Simulation summary

Q: What does r2SCAN give for SrCoAgP (strontium cobalt silver phosphide) (space group P4/nmm, no. 129)?
A: The cell volume is 161.1 Å³ and the number of formula units Z is 2.

Q: What does PBEsol give for intermetallic Sr4Cu2Al3 (space group C2/m, no. 12)?
A: The cell volume is 489.8 Å³ and the number of atoms in the cell is 18.

Q: What does SOGGA give for MgAgHg2Te4 (space group Ama2)?
A: The cell volume is 1043 Å³, the number of formula units Z is 4 and the volume per atom is 32.58 Å³.

Q: What does LDA give for Mg2CaI6 (magnesium calcium iodide) (space group C2/m, no. 12)?
A: The cell volume (Z = 2) is 613.4 Å³.

Q: What does MS-PBEl give for RaBi2O6 (radium bismuth oxide) (space group P-31m, no. 162)?
A: The cell volume (Z = 1) is 168.2 Å³.

Task: estimate the r2SCAN result for intermetallic V4FeRh4 (space group I4/mmm, no. 139).
Answer: cell volume 240.7 Å³ and number of atoms in the cell 18

Q: What does PBEsol give for ZrNbCN (space group R3m)?
A: The cell volume (hexagonal axes, 12 atoms) is 137.7 Å³ and the volume per atom is 11.47 Å³.

Task: estimate the PBE result for intermetallic CoFe (space group Pm-3m, no. 221).
Answer: cell volume 23.16 Å³ and number of formula units Z 1

Task: estimate the r²SCAN+rVV10 result for SrZnSe2 (strontium zinc selenide) (space group P-4m2, no. 115).
Answer: cell volume 122.2 Å³ and number of formula units Z 1

Task: estimate the r2SCAN result for Cu2ZnSnS4 (copper zinc tin sulfide) (space group Fmm2, no. 42).
Answer: cell volume (32 atoms) 633.8 Å³ and volume per atom 19.81 Å³

Q: What does PET-OMat-S (machine-learned potential) give for intermetallic ScAuIn (space group P63/mmc, no. 194)?
A: The cell volume (6 atoms) is 124.1 Å³.

Task: estimate the PBEsol result for HfPdNi2Ge2 (hafnium palladium nickel germanide) (space group P4mm, no. 99).
Answer: cell volume 86.28 Å³ and number of atoms in the cell 6

Q: What does r2SCAN give for intermetallic MgIr4Zn2Sn (space group P4/mmm, no. 123)?
A: The cell volume (8 atoms) is 116.9 Å³.

Task: estimate the PBE result for RbYTe2 (rubidium yttrium telluride) (space group P63/mmc, no. 194).
Answer: cell volume 303.4 Å³ and number of formula units Z 2

Task: estimate the MACE-MPA-0 (machine-learned potential) result for intermetallic ThHf3Pd12 (space group P-3m1, no. 164).
Answer: cell volume (16 atoms) 269.2 Å³ and volume per atom 16.83 Å³

Task: estimate the r2SCAN result for intermetallic Lu3ScNi2Ga2 (space group I4mm, no. 107).
Answer: cell volume (16 atoms) 301.2 Å³

Q: What does HSE06 give for LuTiNbO6 (lutetium titanium niobium oxide) (space group P3, no. 143)?
A: The cell volume (Z = 1) is 109.0 Å³ and the volume per atom is 12.11 Å³.

Q: What does r2SCAN give for MgCdZnSe3 (space group P3m1)?
A: The cell volume is 155.5 Å³, the number of formula units Z is 1 and the volume per atom is 25.92 Å³.

Q: What does r²SCAN+rVV10 give for Bi2O2Te (space group I4/mmm, no. 139)?
A: The cell volume is 200.3 Å³ and the number of formula units Z is 2.

Task: estimate the r2SCAN result for LiLu2Mg2AsS4 (space group C2/m, no. 12).
Answer: cell volume (20 atoms) 394.8 Å³ and volume per atom 19.74 Å³

Q: What does HSE06 give for La3LuO6 (lanthanum lutetium oxide) (space group P3m1, no. 156)?
A: The cell volume is 154.6 Å³ and the number of atoms in the cell is 10.

Task: estimate the rVV10 result for C10H12N4O5S (space group P1, no. 1).
Answer: cell volume (32 atoms) 297.6 Å³

Task: estimate the optB86b-vdW result for Ag5Hg2 (space group R-3m).
Answer: cell volume (hexagonal axes) 396.9 Å³ and number of atoms in the cell 21

Q: What does LDA give for δ-NiIn (space group Pm-3m)?
A: The cell volume is 28.69 Å³ and the number of atoms in the cell is 2.